First-principles data

* Pd5GaSb (P4/mmm): r2SCAN worst-axis resistivity scaling figure of merit ρ<sub>0</sub> × λ 39.2 ×10⁻¹⁶ Ω m²